Simulation summary

r2SCAN+rVV10 predicts that DyICl2 (space group C2/m) has an ε_STH − ε_VBM of 1.76 eV, an E_ST(h⁺) of 0.74 eV and a hole hopping activation energy E_a of 0.29 eV.

r2SCAN predicts that Ti3GeO8 (space group C222) has an ε_STH − ε_VBM of 1.57 eV, an E_ST(h⁺) of 0.54 eV and an O-centered hole polaron level depth of 1.57 eV.